With r2SCAN0, we obtain for Y3Cu3Sb4 [I-43d] a unit cell volume (40 atoms) of 872.0 Å³.

Calculations on MgNY3 [Pmmm] with HSE06 yield a conventional cell volume of 118.4 Å³ and a number of atoms in the cell of 5.

Calculations on Rb3LiTl2I6 [C2/m] with r2SCAN+rVV10 yield a cell volume of 1020 Å³ and a number of formula units Z of 2.

With PBEsol, we obtain for CdCu4Mg [I-4m2] a volume of the unit cell of 167.7 Å³ and a number of formula units Z of 2.

With r2SCAN, we obtain for B10Mn3 [P-1] a volume of the conventional unit cell of 95.68 Å³ and a number of formula units Z of 1.

Calculations on AgAuCd2Sb2 [R3m] with MACE-MPA-0 (machine-learned potential) yield a unit cell volume (hexagonal axes) of 444.5 Å³ and a number of atoms in the cell of 18.

Calculations on Sc3Sn [I4/mmm] with r2SCAN yield a conventional cell volume of 183.8 Å³ and a number of atoms in the cell of 8.

Calculations on A15 AlMo3 with r2SCAN yield a unit-cell volume (8 atoms) of 121.5 Å³ and a volume per atom of 15.19 Å³.

Calculations on AlB3P2As2 [Cmm2] with HSE06 yield a volume of the conventional unit cell of 236.1 Å³, a number of atoms in the cell of 16 and a volume per atom of 14.75 Å³.

Calculations on chalcopyrite CuGaS2 [I-42d] with SCAN yield a unit cell volume of 295.8 Å³ and a number of formula units Z of 4.

Calculations on Ti3GaC [Pm-3m] with LDA yield a conventional cell volume of 68.09 Å³ and a number of formula units Z of 1.

Calculations on AsBaLaMgO6 [P4_2/mmc] with r2SCAN yield a conventional cell volume (20 atoms) of 239.4 Å³ and a volume per atom of 11.97 Å³.

Calculations on B3InN4 [P-4m2] with GFN1-xTB (tight binding) yield a conventional cell volume (Z = 1) of 67.20 Å³.

Calculations on PtS [P42/mmc] with GFN1-xTB (tight binding) (remark: doubtful: it relaxed to a cell whose proportions differ from the given one's by over 8%) yield a unit cell volume (4 atoms) of 74.54 Å³.

Calculations on Zr5Mo [P4/mmm] with PBEsol yield a unit-cell volume (Z = 1) of 125.2 Å³.

Calculations on AgInNi [P6_3/mmc] with PBE yield a unit cell volume (Z = 2) of 102.6 Å³ and a volume per atom of 17.09 Å³.